DFT results

## Sr2Au7Sn (space group No. 115)
DFT (r2SCAN) results
field gradient Vzz (Sr): 4.14 ×10²¹ V/m²
field gradient's asymmetry (Sr): 0.19
quadrupole coupling size (Sr): 30.5 MHz
highest NQR line (Sr): 5.07 MHz
field gradient Vzz (Sn): -14.3 ×10²¹ V/m²
field gradient's asymmetry (Sn): 0.00

## CaNiAl6 (space group No. 123)
DFT (r2SCAN) results
field gradient Vzz (Ca): 1.87 ×10²¹ V/m²
field gradient's asymmetry (Ca): 0.00
quadrupole coupling size (Ca): 1.85 MHz
highest NQR line (Ca): 0.396 MHz
field gradient Vzz (Ni): -0.32 ×10²¹ V/m²
field gradient's asymmetry (Ni): 0.00

## Mg2Ag5Au5 (space group No. 12)
DFT (r2SCAN) results
field gradient Vzz (Mg): 0.45 ×10²¹ V/m²
field gradient's asymmetry (Mg): 0.18
quadrupole coupling size (Mg): 2.16 MHz
highest NQR line (Mg): 0.643 MHz

## Sr3Pt4Al4 (space group I-43m)
DFT (r2SCAN) results
field gradient Vzz (Sr): -7.23 ×10²¹ V/m²
field gradient's asymmetry (Sr): 0.00
quadrupole coupling size (Sr): 53.3 MHz
highest NQR line (Sr): 8.88 MHz
field gradient Vzz (Al): -1.02 ×10²¹ V/m²
field gradient's asymmetry (Al): 0.00

## HfZr3Cu2 (space group P4mm)
DFT (r2SCAN) results
field gradient Vzz (Hf): 2.21 ×10²¹ V/m²
field gradient's asymmetry (Hf): 0.00
quadrupole coupling size (Hf): 180 MHz
highest NQR line (Hf): 38.5 MHz

## Ba2Pd4ZnIn3 (space group No. 115)
DFT (r2SCAN) results
field gradient Vzz (Ba): 2.28 ×10²¹ V/m²
field gradient's asymmetry (Ba): 0.79
quadrupole coupling size (Ba): 13.0 MHz
highest NQR line (Ba): 7.14 MHz
field gradient Vzz (Zn): 4.24 ×10²¹ V/m²
field gradient's asymmetry (Zn): 0.00

## Y4PdPt3 (space group No. 25)
DFT (r2SCAN) results
field gradient Vzz (Pd): -6.56 ×10²¹ V/m²
field gradient's asymmetry (Pd): 0.69
quadrupole coupling size (Pd): 105 MHz
highest NQR line (Pd): 29.1 MHz

## SrMg2Pd3 (space group No. 191)
DFT (r2SCAN) results
field gradient Vzz (Sr): 1.40 ×10²¹ V/m²
field gradient's asymmetry (Sr): 0.00
quadrupole coupling size (Sr): 10.3 MHz
highest NQR line (Sr): 1.72 MHz
field gradient Vzz (Mg): -2.06 ×10²¹ V/m²
field gradient's asymmetry (Mg): 0.00

## Ce2Hf2O7 (space group Fd-3m)
r²SCAN+U results
field gradient Vzz (Hf): 27.2 ×10²¹ V/m²
field gradient's asymmetry (Hf): 0.00
quadrupole coupling size (Hf): 2213 MHz
highest NQR line (Hf): 474 MHz

## WPd6Ga (space group P4/mmm)
DFT (r2SCAN) results
field gradient Vzz (W): 2.46 ×10²¹ V/m²
field gradient's asymmetry (W): 0.00
field gradient Vzz (Ga): 0.35 ×10²¹ V/m²
field gradient's asymmetry (Ga): 0.00
quadrupole coupling size (Ga): 1.46 MHz
highest NQR line (Ga): 0.730 MHz

## La3YO6 (space group No. 148)
DFT (r2SCAN) results
field gradient Vzz (La): -13.8 ×10²¹ V/m²
field gradient's asymmetry (La): 0.26
quadrupole coupling size (La): 68.8 MHz
highest NQR line (La): 14.6 MHz

## ordered Sr0.5Ca0.5At2 (space group No. 10)
r²SCAN+rVV10 results
field gradient Vzz (Sr): -0.80 ×10²¹ V/m²
field gradient's asymmetry (Sr): 0.39
quadrupole coupling size (Sr): 5.87 MHz
highest NQR line (Sr): 0.966 MHz
field gradient Vzz (Ca): 0.22 ×10²¹ V/m²
field gradient's asymmetry (Ca): 0.47

## Ba3Cu2F12 (space group No. 58)
DFT (r2SCAN) results
field gradient Vzz (Cu): -2.56 ×10²¹ V/m²
field gradient's asymmetry (Cu): 0.24
quadrupole coupling size (Cu): 13.6 MHz
highest NQR line (Cu): 6.89 MHz

## Ba8Te4Se3S (space group No. 166)
r²SCAN+rVV10 results
field gradient Vzz (Se): -1.45 ×10²¹ V/m²
field gradient's asymmetry (Se): 0.37
field gradient Vzz (S): -0.57 ×10²¹ V/m²
field gradient's asymmetry (S): 0.00
quadrupole coupling size (S): 0.955 MHz
highest NQR line (S): 0.477 MHz

## RbTlBeBr4 (space group No. 11)
r²SCAN+rVV10 results
field gradient Vzz (Be): 0.045 ×10²¹ V/m²
field gradient's asymmetry (Be): 0.59
quadrupole coupling size (Be): 0.057 MHz
highest NQR line (Be): 0.030 MHz

## Ba2CeThS6 (space group No. 14)
r²SCAN+rVV10 results
field gradient Vzz (Th): -4.28 ×10²¹ V/m²
field gradient's asymmetry (Th): 0.73
quadrupole coupling size (Th): 322 MHz
highest NQR line (Th): 89.0 MHz

## Rb2FeBr4 (space group No. 2)
r²SCAN+U+rVV10 results
field gradient Vzz (Fe): 19.4 ×10²¹ V/m²
field gradient's asymmetry (Fe): 0.04

## Ti2PdSi2 (space group No. 12)
DFT (r2SCAN) results
field gradient Vzz (Pd): -3.46 ×10²¹ V/m²
field gradient's asymmetry (Pd): 0.27
quadrupole coupling size (Pd): 55.2 MHz
highest NQR line (Pd): 16.3 MHz

## CsAuCmTe3 (space group No. 63)
r²SCAN+rVV10 results
field gradient Vzz (Cs): 4.55 ×10²¹ V/m²
field gradient's asymmetry (Cs): 0.41
quadrupole coupling size (Cs): 0.378 MHz
highest NQR line (Cs): 0.080 MHz

## CaCu2Al9 (space group No. 141)
DFT (r2SCAN) results
field gradient Vzz (Ca): -0.25 ×10²¹ V/m²
field gradient's asymmetry (Ca): 0.00
quadrupole coupling size (Ca): 0.242 MHz
highest NQR line (Ca): 0.052 MHz
field gradient Vzz (Cu): -0.46 ×10²¹ V/m²
field gradient's asymmetry (Cu): 0.94

## HfTiBiAs (space group P-6m2)
DFT (r2SCAN) results
field gradient Vzz (Hf): -3.23 ×10²¹ V/m²
field gradient's asymmetry (Hf): 0.00
quadrupole coupling size (Hf): 264 MHz
highest NQR line (Hf): 56.5 MHz
field gradient Vzz (Ti): -1.16 ×10²¹ V/m²
field gradient's asymmetry (Ti): 0.00

## RhPdZn6 (space group P4/mmm)
DFT (r2SCAN) results
field gradient Vzz (Rh): 0.01 ×10²¹ V/m²

## Mg(ClO4)2·2H2O (space group No. 12)
r²SCAN+rVV10 results
field gradient Vzz (Mg): -1.69 ×10²¹ V/m²
field gradient's asymmetry (Mg): 0.01
quadrupole coupling size (Mg): 8.11 MHz
highest NQR line (Mg): 2.43 MHz
field gradient Vzz (H): 4.16 ×10²¹ V/m²
field gradient's asymmetry (H): 0.13

## TlHCl2 (space group No. 140)
r²SCAN+rVV10 results
field gradient Vzz (Cl): 11.3 ×10²¹ V/m²
field gradient's asymmetry (Cl): 0.10
quadrupole coupling size (Cl): 22.3 MHz
highest NQR line (Cl): 11.2 MHz

## lithium iron nitride (Li3FeN2) (space group No. 72)
DFT (r2SCAN) results
field gradient Vzz (Fe): -4.08 ×10²¹ V/m²
field gradient's asymmetry (Fe): 0.03
field gradient Vzz (N): -1.97 ×10²¹ V/m²
field gradient's asymmetry (N): 0.23
quadrupole coupling size (N): 0.973 MHz
highest NQR line (N): 0.786 MHz

## NiPd7Cu4 (space group No. 2)
DFT (r2SCAN) results
field gradient Vzz (Ni): -3.07 ×10²¹ V/m²
field gradient's asymmetry (Ni): 0.93
quadrupole coupling size (Ni): 12.0 MHz
highest NQR line (Ni): 6.83 MHz

## Ba2AgGa7 (space group No. 115)
DFT (r2SCAN) results
field gradient Vzz (Ba): -3.78 ×10²¹ V/m²
field gradient's asymmetry (Ba): 0.80
quadrupole coupling size (Ba): 21.6 MHz
highest NQR line (Ba): 11.9 MHz
field gradient Vzz (Ag): -3.39 ×10²¹ V/m²
field gradient's asymmetry (Ag): 0.00

## C10H19N2O4P (space group No. 4)
r²SCAN+rVV10 results
field gradient Vzz (P): 10.2 ×10²¹ V/m²
field gradient's asymmetry (P): 0.26

## NaCuOsO5 (space group No. 15)
r²SCAN+U results
field gradient Vzz (Na): 1.49 ×10²¹ V/m²
field gradient's asymmetry (Na): 0.78
quadrupole coupling size (Na): 3.75 MHz
highest NQR line (Na): 2.06 MHz
field gradient Vzz (Cu): -4.44 ×10²¹ V/m²
field gradient's asymmetry (Cu): 0.53

## AgPdSbTe3 (space group No. 62)
r²SCAN+rVV10 results
field gradient Vzz (Sb): 3.65 ×10²¹ V/m²
field gradient's asymmetry (Sb): 0.18
quadrupole coupling size (Sb): 47.9 MHz
highest NQR line (Sb): 14.3 MHz

## Hf3Pt4 (space group No. 148)
DFT (r2SCAN) results
field gradient Vzz (Hf): -7.77 ×10²¹ V/m²
field gradient's asymmetry (Hf): 0.44
quadrupole coupling size (Hf): 633 MHz
highest NQR line (Hf): 133 MHz

## Cs4KI5 (space group I4/mmm)
r²SCAN+rVV10 results
field gradient Vzz (K): -0.72 ×10²¹ V/m²
field gradient's asymmetry (K): 0.00
quadrupole coupling size (K): 1.05 MHz
highest NQR line (K): 0.526 MHz